Computed values

crystal	space group	theory	result
Ca2PdAu3In2	P3m1	r2SCAN	cell volume 174.4 Å³; number of formula units Z 1; volume per atom 21.80 Å³
CoAuAgGa	P4mm	PBEsol	cell volume (4 atoms) 58.12 Å³; volume per atom 14.53 Å³
RhPtAl2	P4/mmm	LDA	cell volume (Z = 1) 54.05 Å³
Fe2CuCo2Pt4	C2/m	EAM (force field)	cell volume 226.3 Å³; number of atoms in the cell 18
hexagonal beryllium nitride	-	LDA	cell volume (10 atoms) 65.80 Å³; volume per atom 6.580 Å³
RbBr2Cl	P4/mmm	PBE	cell volume (4 atoms) 179.3 Å³
Sn4CGe3	P-4m2	r2SCAN	cell volume (Z = 1) 201.5 Å³
ZnGe4O9	C2	BLYP+D3(BJ)	cell volume (28 atoms) 335.0 Å³; volume per atom 11.96 Å³